First-principles data

| crystal | symmetry | functional | average distance between Cd and its 4 nearest neighbours [Å] | average distance between Hg and its 4 nearest neighbours [Å] |
|---|---|---|---|---|
| ordered Cd$_{0.25}$Hg$_{0.75}$S$_{0.25}$Se$_{0.75}$ | Pm, #6 | DFT (r2SCAN) | 2.626 | 2.653 |